Computed values

[r²SCAN] ZnSiAsP (Cc, No. 9): electrons per atom (filled shells, Zn 3d) = 10, band centre from the valence band top (filled shells, Zn 3d) = -6.91 eV, electrons per atom (filled shells, Si 3p) = 2.4, electrons per atom (filled shells, As 4s) = 1.6, band centre from the valence band top (filled shells, As 4s) = -10.95 eV, electrons per atom (filled shells, As 4p) = 4.0
[r²SCAN] RuNiY3 (Pmmn, No. 59): electrons per atom (filled shells, Y 4d) = 2.0, band centre from the Fermi level (filled shells, Y 4d) = -1.86 eV, electrons per atom (filled shells, Ni 3d) = 8.9, band centre from the Fermi level (filled shells, Ni 3d) = -1.93 eV, electrons per atom (filled shells, Ru 4d) = 7.6, band centre from the Fermi level (filled shells, Ru 4d) = -2.09 eV
[r2SCAN+U] Sr2VB2O6 (R-3m, No. 166): electrons per atom (filled shells, V 3d) = 3.5, band centre from the valence band top (filled shells, V 3d) = -1.08 eV, electrons per atom (filled shells, B 2p) = 1.0, band centre from the valence band top (filled shells, B 2p) = -7.26 eV, electrons per atom (filled shells, O 2p) = 5.1, band centre from the valence band top (filled shells, O 2p) = -5.53 eV
[r²SCAN] Rh2MoV (P4/mmm, No. 123): electrons per atom (filled shells, V 3d) = 3.8, band centre from the Fermi level (filled shells, V 3d) = -1.82 eV, electrons per atom (filled shells, Mo 4d) = 5.2, band centre from the Fermi level (filled shells, Mo 4d) = -2.71 eV, electrons per atom (filled shells, Rh 4d) = 8.2, band centre from the Fermi level (filled shells, Rh 4d) = -3.17 eV
[r2SCAN+rVV10] Bi2InRb2Cs (Ibam, No. 72): electrons per atom (filled shells, Cs 5p) = 6.0, band centre from the valence band top (filled shells, Cs 5p) = -9.92 eV, electrons per atom (filled shells, Rb 4p) = 6.0, band centre from the valence band top (filled shells, Rb 4p) = -12.21 eV, electrons per atom (filled shells, In 5s) = 1.2, band centre from the valence band top (filled shells, In 5s) = -4.92 eV
[r2SCAN+rVV10] NbCsS6 (Cc, No. 9): electrons per atom (filled shells, Cs 5p) = 6.0, band centre from the valence band top (filled shells, Cs 5p) = -7.94 eV, electrons per atom (filled shells, Nb 4d) = 3.9, electrons per atom (filled shells, S 3p) = 4.3, band centre from the valence band top (filled shells, S 3p) = -3.29 eV
[r²SCAN] Al2SeO6 (Pnnm, No. 58): electrons per atom (filled shells, Al 3p) = 0.7, band centre from the valence band top (filled shells, Al 3p) = -4.58 eV, electrons per atom (filled shells, Se 4p) = 1.5, band centre from the valence band top (filled shells, Se 4p) = -6.90 eV, electrons per atom (filled shells, O 2p) = 5.0, band centre from the valence band top (filled shells, O 2p) = -3.13 eV
[r²SCAN] In3Pt12Co (P4/mmm, No. 123): electrons per atom (filled shells, In 5p) = 2.1, band centre from the Fermi level (filled shells, In 5p) = -4.76 eV
[r2SCAN+rVV10] ThS2Br2 (C2/m, No. 12): electrons per atom (filled shells, Th 6d) = 2.2, electrons per atom (filled shells, Th 5f) = 0.6, band centre from the valence band top (filled shells, Th 5f) = -1.78 eV, electrons per atom (filled shells, S 3p) = 4.2, band centre from the valence band top (filled shells, S 3p) = -2.55 eV, electrons per atom (filled shells, Br 4p) = 5.3
[r²SCAN] ZnPt2 (Pnma, No. 62): electrons per atom (filled shells, Pt 5d) = 9.2, band centre from the Fermi level (filled shells, Pt 5d) = -3.25 eV, electrons per atom (filled shells, Zn 3d) = 10, band centre from the Fermi level (filled shells, Zn 3d) = -7.23 eV
[r2SCAN+rVV10] CaAgScTe3 (Cmcm): electrons per atom (filled shells, Ag 4d) = 9.9, band centre from the valence band top (filled shells, Ag 4d) = -4.86 eV, electrons per atom (filled shells, Sc 3d) = 1.7, band centre from the valence band top (filled shells, Sc 3d) = -2.52 eV, electrons per atom (filled shells, Te 5s) = 1.8, band centre from the valence band top (filled shells, Te 5s) = -11.29 eV
[r²SCAN] RbRhS2O8 (C2/m, No. 12): electrons per atom (filled shells, O 2p) = 4.9, band centre from the valence band top (filled shells, O 2p) = -4.29 eV
[r2SCAN+rVV10] CdCaNa2Sb2 (Pmc2_1, No. 26): electrons per atom (filled shells, Cd 4d) = 10, band centre from the valence band top (filled shells, Cd 4d) = -9.02 eV, electrons per atom (filled shells, Sb 5s) = 1.8, band centre from the valence band top (filled shells, Sb 5s) = -8.89 eV, electrons per atom (filled shells, Sb 5p) = 4.8, band centre from the valence band top (filled shells, Sb 5p) = -1.82 eV
[r²SCAN] La6Sn2CN (Fm-3m): electrons per atom (filled shells, La 5d) = 1.9, band centre from the Fermi level (filled shells, La 5d) = -1.95 eV, electrons per atom (filled shells, La 4f) = 0.2, band centre from the Fermi level (filled shells, La 4f) = -1.74 eV, electrons per atom (filled shells, Sn 5s) = 1.4, band centre from the Fermi level (filled shells, Sn 5s) = -7.18 eV
[r2SCAN+rVV10] K2AsP2 (Fmmm, No. 69): electrons per atom (filled shells, K 3p) = 6.0, band centre from the valence band top (filled shells, K 3p) = -14.89 eV, electrons per atom (filled shells, As 4s) = 1.7, band centre from the valence band top (filled shells, As 4s) = -11.10 eV, electrons per atom (filled shells, As 4p) = 3.7, band centre from the valence band top (filled shells, As 4p) = -3.38 eV
[r2SCAN+U] NiCaAs2O7 (P2_1/c, No. 14): electrons per atom (filled shells, Ni 3d) = 8.2, band centre from the valence band top (filled shells, Ni 3d) = -2.24 eV, electrons per atom (filled shells, As 4s) = 0.5, band centre from the valence band top (filled shells, As 4s) = -8.82 eV, electrons per atom (filled shells, As 4p) = 1.2, band centre from the valence band top (filled shells, As 4p) = -4.92 eV